Calculated properties

PBEsol gives Mn4SnSb3 (P-6m2) an electronic DOS in a window of about ±0.4 eV centered on the Fermi energy of 0.774 states/eV per atom, a DOS spin polarization near E$_{F}$ of -31.04 % and a largest atomic spin magnetic moment of 2.942 μ_B.